DFT results

r2SCAN and r2SCAN+rVV10 predicts that molybdenum sulfide selenide (MoSeS) [P-6m2] has a frequency of the highest polar LO mode of 461 cm^-1.

r2SCAN predicts that Ca2LaNbO6 [R3] has a frequency of the highest polar LO mode of 728 cm^-1.

r2SCAN and r2SCAN+rVV10 predicts that lutetium thiophosphate (LuPS4) [P21/c] has a frequency of the highest polar LO mode of 639 cm^-1.

r2SCAN and HSE06 predicts that Ag7AlF12 [P-1] has a frequency of the highest polar LO mode of 598 cm^-1.

r2SCAN gives SrInF5 [C2/c] a frequency of the highest polar LO mode of 599 cm^-1.

r2SCAN predicts that beta-silver bismuth selenide has a frequency of the highest polar LO mode of 160 cm^-1.

r2SCAN+U and HSE06 predicts that brownmillerite dicalcium ferrite has a frequency of the highest polar LO mode of 747 cm^-1.

r2SCAN predicts that CrB2O6 [Ibam] (remark: has imaginary modes) has a frequency of the highest polar LO mode of 1353 cm^-1.

r2SCAN gives Sr2MgTeO6 [C2/m] a frequency of the highest polar LO mode of 774 cm^-1.

r2SCAN and r2SCAN+rVV10 predicts that KP [P212121] has a frequency of the highest polar LO mode of 374 cm^-1.

r2SCAN+U and HSE06 gives cubic Mn3B7O13I boracite a frequency of the highest polar LO mode of 1223 cm^-1.

r2SCAN predicts that RbBi(SCN)4 [P21212] has a frequency of the highest polar LO mode of 2107 cm^-1.

r2SCAN and r2SCAN+rVV10 predicts that SrCa8As6 [R-3] has a frequency of the highest polar LO mode of 264 cm^-1.

r2SCAN predicts that dysprosium niobate (DyNbO4) [I41/a] has a frequency of the highest polar LO mode of 830 cm^-1.